DFT results

At the r2SCAN meta-GGA level, intermetallic Ho2Au2Sn [P42/mnm] shows a mean Bader basin volume (Ho) of 16.1 Å³, a mean Bader basin volume (Au) of 26.4 Å³ and a mean Bader basin volume (Sn) of 28.9 Å³.

According to r2SCAN meta-GGA, CaGeWO6 [P-31c] has a mean on site force constant (Ca) of 101 N/m, a mean on site force constant (Ge) of 415 N/m, a mean on site force constant (W) of 626 N/m and a mean on site force constant (O) of 247 N/m.

At the HSE06+SOC level, electrons in RbAlF4 [P4/mmm] shows a Seebeck coefficient at 600 K (doping 1e+18 per cm³) of -494 μV/K, a Seebeck coefficient at 600 K (doping 1e+19 per cm³) of -299 μV/K and a Seebeck coefficient at 600 K (doping 1e+20 per cm³) of -124 μV/K.

In the lab, Zn3(AsO4)2 (phase not stated) shows a density of 4.913 g/cm³ (288 K). At the r2SCAN meta-GGA level, Zn3(AsO4)2 [P21/c] shows a shear modulus of 27.2 GPa, a Young's modulus of 72.7 GPa, a Poisson ratio of 0.34, a density of 4.58 g/cm³, a hydrostatic bulk modulus of 66.1 GPa and a universal anisotropy index of 0.62.

According to r2SCAN meta-GGA, Cs4V2O7 [C2/m] has an electron density of states mass of 7.8 m_e, an effective density of conduction states at 300 K of 5.5e+20 per cm³, a distance to the next conduction band of 0.01 eV, a hole mass of 12 m_e, a hole density of states mass of 8.8 m_e and an effective density of valence states at 300 K of 6.5e+20 per cm³.

According to r²SCAN+SOC, the zirconium cobalt silicide ZrCo4Si2 [P42/mnm] has an orbital moments (spins along c, Co) of 0.065 μB and an orbital moments (spins along a, Co) of 0.058 μB.

According to r²SCAN+rVV10, AsTeSe3 [P21/m] has an elastic constant (C46) of -5.7 GPa.

At the r2SCAN meta-GGA level, intermetallic NiRh2Pt [I-4m2] shows a mean Bader basin volume (Ni) of 10.1 Å³, a mean Bader basin volume (Rh) of 13.8 Å³ and a mean Bader basin volume (Pt) of 16.1 Å³.

At the r²SCAN+rVV10 level, K4HgAs2 [R-3m] shows a field gradient Vzz (As) of 15.1 ×10²¹ V/m², a field gradient's asymmetry (As) of 0.00, a quadrupole coupling size (As) of 114 MHz and a highest NQR line (As) of 56.9 MHz.

According to r2SCAN meta-GGA, intermetallic Pt2AuIn2 [Immm] has an interband ε2 (0.5 eV) of 47, an interband ε2 (0.75 eV) of 61, an interband ε2 (1 eV) of 36, an interband ε2 (1.25 eV) of 15, an interband ε2 (1.5 eV) of 9.6 and an interband ε2 (2 eV) of 10.

According to r²SCAN shifted to the HSE06 gap, LiBaB9O15 [R3c] has an onset of direct absorption at 1 per μm of 8.07 eV, a computed onset above band gap of 0.61 eV, an onset of direct absorption at 10 per μm of 8.94 eV, a direct absorption at 589 nm of 0.00 per μm and an efficiency of an ideal solar cell 0.5 μm thick by direct absorption of 0.0 %.

At the HSE06 hybrid DFT level, chlorine in an interstitial position in glassy lanthanum-silicon-oxygen (18.2 at.% La, 18.2 at.% Si and 63.6 at.% O) (arithmetic mean over sites) (remark: this method failed its lab check; a learned potential made the glass) shows a transition level above valence band (+1/0) of 1.79 eV, a transition level below conduction band (+1/0) of 4.04 eV, a transition level above valence band (0/-1) of 1.01 eV, a transition level below conduction band (0/-1) of 4.82 eV, a transition level above valence band (+1/-1) of 1.40 eV and a transition level below conduction band (+1/-1) of 4.43 eV.

At the r2SCAN meta-GGA level, Pd3SbP [P21/c] shows a plasma frequency of 2.48 eV, a rms Fermi velocity of 3.52 ×10⁵ m/s, a resistivity times mean free path of 30.7 ×10⁻¹⁶ Ω m², a lowest plasma frequency of 2.21 eV, a highest plasma frequency of 2.65 eV and a resistivity times mean free path along best axis of 27.5 ×10⁻¹⁶ Ω m².

At the r²SCAN with HSE06 band edges level, a nitrogen dopant on an oxygen site in O3SeZn [Pnma] (defect on 8d at 0.19, 0.08, 0.37, under the growth conditions where it forms most easily) shows a formation energy with Fermi level at valence band top (charge +3) of 1.27 eV, a formation energy with Fermi level at valence band top (charge +2) of 2.14 eV, a formation energy with Fermi level at valence band top (charge 0) of 3.91 eV and a formation energy with Fermi level at valence band top (charge -1) of 5.63 eV.

According to r²SCAN+SOC, the potassium phosphide K2P3 [Fmmm] (remark: The undoped crystal's own electrons and holes change the coefficient by 10 μV/K or more up to 10¹⁸ per cm³ at 900 K, and the second set's often at heavier doping and lower temperature too. Those values hang on the gap, and on giving electrons and holes the same relaxation time. r2SCAN usually makes a gap too narrow. HSE06 gives these bands a gap of 1.28 eV) has a undoped conductivity over relaxation time (600 K) of 0.00068 ×10¹⁸ per Ω m s and a undoped conductivity over relaxation time (900 K) of 0.023 ×10¹⁸ per Ω m s.

At the r2SCAN meta-GGA level, intermetallic Sc3Zr2Zn [P4/mmm] shows a quadrupole coupling size (Zn) of 5.99 MHz and a highest NQR line (Zn) of 1.80 MHz.